Computed values

We ran DFT (r2SCAN) on Sc₆Pd₁₆Al₇ (Fm3̄m, cubic) and found that its unit cell volume is 1878 Å³, its number of formula units Z is 4 and its volume per atom is 16.19 Å³.
We ran DFT (r2SCAN) on Ni₃Pd₂ (R3̄m, rhombohedral) and found that its unit cell volume (hexagonal axes) is 189.6 Å³ and its number of formula units Z is 3.
We ran PBEsol0 on MgHg4SSe4 (R3m) and found that its cell volume V (hexagonal axes) is 812.4 Å³ and its number of formula units Z is 3.
We ran DFT (PBEsol) on Ga₃Si₅P₂ (Pmma, orthorhombic) and found that its unit-cell volume is 408.0 Å³ and its number of atoms in the cell is 20.
When Ca₂Ag₃InGa₄ (P4̄m2, tetragonal) is calculated with DFT (r2SCAN), the volume of the conventional unit cell is 211.0 Å³ and the number of atoms in the cell is 10.
We ran DFT (PBE) on TiSiGe (Pnma) and found that its cell volume is 183.3 Å³ and its number of formula units Z is 4.
When Pt₃ZnO₆ (Cmmm, orthorhombic) is calculated with DFT (r2SCAN), the cell volume (Z = 2) is 225.9 Å³.
When Ge₄SSeTe₂ (Pm, monoclinic) is calculated with rev-vdW-DF2, the unit-cell volume is 200.5 Å³ and the number of atoms in the cell is 8.
We ran MACE-MPA-0 (machine-learned potential) on ZnHgSSe (R3m, rhombohedral) and found that its cell volume V (hexagonal axes, 12 atoms) is 304.1 Å³.
When PuHF (P4/nmm, tetragonal) is calculated with DFT (r2SCAN), the cell volume V is 87.78 Å³, the number of formula units Z is 2 and the volume per atom is 14.63 Å³.
We ran PET-OMat-S (machine-learned potential) on Ti6GaC (R-3) and found that its unit-cell volume (hexagonal axes) is 376.2 Å³ and its number of atoms in the cell is 24.
We ran r²SCAN+rVV10 on RbNa₂BS₃ (Pmmn, orthorhombic) and found that its conventional cell volume is 336.4 Å³ and its number of formula units Z is 2.